Calculated properties

1. orthorhombic Y2ScZn6Al6 in No. 69: HISS near-Fermi-level density of states (DOS, window half-width ≈ 0.4 eV) 0.205 states/eV per atom
2. tetragonal CO2 in No. 136: r2SCAN+rVV10 computed smallest direct gap 7.70 eV
3. vaterite-type YBO3 in No. 15, ion: Cu, by: interstitial, directions: 1: a search for hops corrected in HSE06 (with a learned potential, which alone relaxed some or all structures) lowest barrier to long-range interstitial Cu migration with the HSE06 hybrid functional 1.35 eV
4. Sc4BCl6 in Pbam, at 300 K: r2SCAN 100 × F_cubic/F_harmonic at classical thermal displacements 18, four-phonon scattering as a percentage of all scattering of heat-carrying phonons 6, off-diagonal contribution to lattice thermal conductivity in percent 3
5. monoclinic La2ZnPtO6 in No. 14: HSE06 computed smallest direct gap 3.40 eV, density 8.37 g/cm3, formation energy ΔE_cp relative to the most competing phases -25 meV/atom
6. trigonal SrAl2Si2 in No. 164: r2SCAN Al–Si nearest-neighbor distance 2.53 angstrom, Sr–Si nearest-neighbor distance 3.18 angstrom
7. Na2HgCdF8 in P-1: r2SCAN Hg atomic magnetic moment μ(Hg) 0.26 Bohr magnetons, Cd atomic magnetic moment μ(Cd) -0.16 Bohr magnetons
8. orthorhombic Rb2Se2S in No. 36: r2SCAN+rVV10 hole effective mass along [100] 1.9 m₀, effective hole mass along the crystallographic c axis 3.0 m₀
9. Fm-3m NaCl(100) on I41/a SrMoO4(001): r2SCAN+rVV10 with HSE06 band edges valence band discontinuity ΔE_v (positive if higher in NaCl) 0.206 eV, conduction band discontinuity ΔE_c (positive if higher in NaCl) 1.71 eV
10. beta-SiC, +2% (111) biaxial strain: PET-OMAD-S (machine-learned potential) E_strain 13.83 meV/atom, half-trace of the in-plane stress tensor (compression negative) 10.30 GPa
11. RhGa in contact with F-terminated diamond(100): r2SCAN γ_int -2.91 J m⁻²
12. tetragonal Ta3Cr in No. 123, fixed Ta3W cell: OFR2 (remark: doubtful: the cells may be in different spin or electronic states, so their differences needn't come from the stated change) total magnetic moment per atom 0.29 μB/atom
13. Sr2ZnPBi in P21/m: PET-OMAD-S+D3(BJ) (machine-learned potential) ΔH_f -0.83 eV atom⁻¹
14. monoclinic Ag6In in No. 12, fixed Ag6Al cell: r2SCAN+SOC near-Fermi-level density of states (DOS, window half-width ≈ 0.2 eV) 0.262 states/eV per atom
15. triclinic C36H16F10O2 in No. 2: r2SCAN+rVV10 DOS effective mass m_d* of the conduction band 3.2 m₀, N_C (300 K) 1.5e+20 cm⁻³, energy of the next conduction band above the lowest one 0.17 eV, hole eff. mass 15 m₀, hole density-of-states effective mass 11 m₀, VB effective density of states at 300 K 9.6e+20 cm⁻³
16. hexagonal V5Ge3 in No. 193, -1% uniaxial strain parallel to [1-100]: PBEsol+DMFT largest persistent d-electron local moment in the paramagnet 0.615 Bohr magnetons, maximum instantaneous local moment of a d shell 2.031 Bohr magnetons, mass enhancement m*/m 1.558
17. Li2SiF6 in P-31m: SevenNet-0+D3(BJ) (machine-learned potential) ΔH_f -3.11 eV atom⁻¹; vs measured: Li2SiF6 (P321): formation enthalpy = -688.1 kcal/mol, or -3.315 eV/atom (298 K)
18. trigonal Na5Al(PO4)2F2 in No. 147, T/K = 300: r2SCAN median MFP of heat-carrying phonons 8.3 nm, median group velocity v_g of the heat carriers 3.1 km/s, median lifetime of heat-carrying phonons 2.6 ps
19. BeO in Pa-3: DD-r2SCANH E_g^dir − E_g (DD-r2SCANH) 0.00 eV
20. monoclinic Nb2O2(Se2O5)(SeO3)2 in No. 7: r2SCAN stiffness matrix element C11 94.0 GPa, stiffness matrix element C12 5.4 GPa, stiffness matrix element C13 25.3 GPa, stiffness matrix element C22 67.9 GPa, stiffness matrix element C23 8.7 GPa, stiffness matrix element C33 100 GPa
21. orthorhombic CdH2SeBr2 in No. 36: HSE06 computed energy gap 3.93 eV
22. trigonal AlAsSnSe in No. 156: rVV10 minimum optical phonon frequency ω_min at the Γ point (imaginary modes negative) 51.90 1/cm
23. rhombohedral CsKNb2O6 in No. 160: r2SCAN+D3(BJ)-ATM (remark: doubtful) hole effective mass m_h* harmonically averaged over directions 1.940 m₀
24. IrGe2 in P6/mmm: PBEsol (remark: doubtful) ⟨v_F⟩ 5.291 10⁵ m/s
25. film of cubic Cu3TaSe4(110) on tetragonal ZnGeAs2(110): r2SCAN+rVV10 shortest interfacial contact distance 2.28 angstrom
26. V2WMo3 in Cmmm: r2SCAN V_zz at the V nucleus 0.24 ×10²¹ V/m², asymmetry parameter of the electric field gradient at V 0.44, V quadrupolar coupling constant C_Q (absolute value) 0.306 MHz, highest-frequency V NQR line 0.064 MHz, V_zz at the W nucleus -1.29 ×10²¹ V/m², asymmetry parameter of the electric field gradient at W 0.68
27. Ti4In3, film with its surfaces parallel to the (0001) planes, film thickness ca. 12 Å, {0001} surface in the underlying hexagonal setting, Zn substitution at the outermost In positions: PBEsol ⟨d_NN⟩ 2.756 angstrom, vertical height h between the lowest and highest atoms 9.217 angstrom, distance from a substituent to the closest unsubstituted atom of the slab 2.706 angstrom
28. monoclinic Ti2TeS6 in No. 12: r2SCAN+rVV10 ionisation energy of the monolayer 6.00 eV, χ (monolayer) 5.49 eV, monolayer thickness excluding van der Waals radii 2.93 angstrom, monolayer strain on release from the crystal 0.0 %, bulk interlayer spacing 5.92 angstrom, d_min (interlayer, atom to atom) 3.43 angstrom
29. SrAl2Sb2O7 in R32, Sb on Al's site: r2SCAN with HSE06 band edges (remark: further charges may be stable) no. of unpaired e⁻ (charge +2) 0.00, no. of unpaired e⁻ (charge +1) 1, no. of unpaired e⁻ (charge 0) 0.00
30. Mg12Pd5Ga2 in C2/m: r2SCAN plasma frequency 4.52 eV, root mean square (RMS) electron velocity on the Fermi surface 6.86 ×10⁵ m/s, ρλ 17.4 ×10⁻¹⁶ Ω m², minimum plasma frequency 3.94 eV, maximum plasma energy ħω_p 4.97 eV, ρλ product along the best axis 14.6 ×10⁻¹⁶ Ω m²
31. hexagonal Zr3NiIr2Ga3 in No. 189: r2SCAN average interband ε₂ between 800 and 2500 nm 30
32. InCr2Te4 in Fd-3m: r2SCAN+rVV10 total magnetic moment per atom 0.97 μB/atom